Calculated properties

Calculations on CaMg14CrO16 [Pmmm] with r2SCAN+U yield an energy of formation of -2.93 eV/atom.

Calculations on Y₂Ga₁₂Al [P4/nbm, no. 125] with DFT (r2SCAN) yield a nearest neighbours (Ga–Ga) of 2.44 Å, a nearest neighbours (Ga–Al) of 2.71 Å and a nearest neighbours (Y–Ga) of 3.05 Å.

Calculations on Zr2MoGe6 [C222] with DFT (r2SCAN) yield a resistivity times mean free path along worst axis of 25.1 ×10⁻¹⁶ Ω m².

With DFT (r2SCAN), we obtain for SrCu₂Si [Cmcm, no. 63] a permittivity at 633 nm (ε1) of -3.6 and a permittivity at 633 nm (ε2) of 12.

With r2SCAN+rVV10, we obtain for Rb2GeSe3 [C2/m] a mean Bader basin volume (Rb) of 29.7 Å³, a mean Bader basin volume (Ge) of 16.0 Å³ and a mean Bader basin volume (Se) of 42.0 Å³.

With DFT (r2SCAN), we obtain for the Hf₄CuSi₄/Si(111) contact an interface energy of -0.05 J/m².

Calculations on YPt₄In [F4̄3m, no. 216] with DFT (r2SCAN) (remark: metallic, and in good metals electrons carry most of the heat) yield a bulk over shear modulus of 3.05, a longitudinal sound speed of 4.14 km/s, a transverse sound speed of 1.98 km/s, a mean sound speed of 2.22 km/s, a Debye temperature of 252 K and a minimum lattice thermal conductivity of 0.65 W/(m K).

Calculations on CaAu8In2 [C2/m] with DFT (r2SCAN) yield a mean Bader charge (Ca) of 1.41 e, a mean Bader charge (Au) of -0.39 e and a mean Bader charge (In) of 0.84 e.

With r2SCAN with HSE06's shift, we obtain for amorphous Si71Ba29 oxide (remark: a learned potential made the glass) a calculated Tauc gap of 6.213 eV and a refractive index at 633 nm of 1.600.

With r2SCAN+rVV10 with HSE06 band edges, we obtain for a BaTiO₃(112̄0) (R3m)/Ba₂ZrO₄(001) (I4/mmm) heterostructure a valence offset (film less substrate) of -1.24 eV and a conduction offset (film less substrate) of -2.19 eV.

With r2SCAN with HSE06 band edges, we obtain for S replacing F in Ba₂WO₃F₄ [Cc, no. 9] (under growth conditions most conducive to the defect, on the 4a site at (0.46, 0.17, 0.19)) (remark: further charges may be stable) a formation energy with Fermi level at valence band top (charge +3) of -5.42 eV, a formation energy with Fermi level at valence band top (charge 0) of 2.43 eV and a formation energy with Fermi level at valence band top (charge -1) of 5.63 eV.

With r2SCAN+rVV10, we obtain for HfMo₂O₈ (hafnium molybdate) [P3̄1m, no. 162] (spin-unpolarized) a density of 4.97 g/cm³ and a cohesive energy of 6.33 eV/atom.

With DFT (r2SCAN), we obtain for NiIrSi [F4̄3m, no. 216] an energy of formation of -0.58 eV/atom.

Calculations on Rb₂PtF₆ (rubidium hexafluoroplatinate(IV)) [P3̄m1, no. 164] with DFT (r2SCAN) yield a bulk over shear modulus of 1.97, a longitudinal sound speed of 3.01 km/s, a transverse sound speed of 1.66 km/s, a mean sound speed of 1.85 km/s, a Debye temperature of 217 K and a minimum lattice thermal conductivity of 0.55 W/(m K).

Calculations on Cu₃NbSe₄(100) (P4̄3m)/Cu₂CdSnS₄(001) (I4̄2m) with r2SCAN+rVV10 yield a shortest distance across of 2.28 Å.

Calculations on W replacing Zr in amorphous Zr₀.₁₆₆₇Si₀.₁₆₆₇O₀.₆₆₆₇ (site-to-site average) with DFT (r2SCAN) (remark: the same calculation in HSE06 failed its lab check; a learned potential made the glass) yield a transition level above valence band (+2/+1) of 2.08 eV, a transition level above valence band (+1/0) of 3.00 eV and a transition level above valence band (0/-1) of 3.77 eV.

With r2SCAN+rVV10, we obtain for Tl2CeAcS4 [P2/m] an energy above hull of 29 meV/atom, a cohesive energy of 4.84 eV/atom and a density of 6.36 g/cm³.

With DFT (r2SCAN), we obtain for Y₃MgIn₂ [P4/mmm, no. 123] a shear modulus of 30.1 GPa, a Young's modulus of 76.8 GPa, a Poisson ratio of 0.27, a density of 5.40 g/cm³, a hydrostatic bulk modulus of 56.6 GPa and a universal anisotropy index of 3.0.

Experiment gives MgGeP2 (sphalerite, F-43m) a density of 2.92 g/cm³ (298 K, X-ray). With r2SCAN+rVV10, we obtain for chalcopyrite magnesium germanium phosphide a density of 3.02 g/cm³, an energy above competing phases of 12 meV/atom and a cohesive energy of 3.64 eV/atom.

With r2SCAN with spin–orbit coupling, we obtain for AgMnS₂ [P6₃/mmc, no. 194] a magnetic anisotropy constant of -0.28 MJ/m³ and a magnetic anisotropy energy of -0.14 meV per magnetic atom.

With r2SCAN+U shifted to the HSE06 gap, we obtain for Ba₂VO₄ [P2₁/c, no. 14] a refractive index at long wavelengths of 1.92, an electronic permittivity of 3.70, a refractive index at 589 nm of 1.98, a birefringence at long wavelengths of 0.036, a birefringence at 589 nm of 0.027 and an onset of direct absorption at 1 per μm of 2.65 eV.

Calculations on CsRb₂BiF₆ [R3, no. 146] with HSEsol yield a lowest optical phonon at the zone centre (negative if imaginary) of 62.39 cm⁻¹.

With DFT (r2SCAN), we obtain for SmZrF₇ [P2₁, no. 4] an electron mass (along b) of 2.3 m_e and an electron mass (along a) of 2.4 m_e.

Calculations on a vacancy on the Ga sublattice in SrGa₂O₄ (strontium gallate) [P2₁/c, no. 14] (site multiplicity 4, Wyckoff letter e, coordinates 0.3 0.59 0.89) with hybrid DFT (HSE06) (remark: further charges may be stable) yield a transition level above valence band (+3/+1) of 1.62 eV, a transition level below conduction band (+3/+1) of 3.31 eV, a transition level above valence band (+1/-1) of 2.05 eV, a transition level below conduction band (+1/-1) of 2.88 eV, a transition level above valence band (-1/-3) of 2.99 eV and a transition level below conduction band (-1/-3) of 1.94 eV.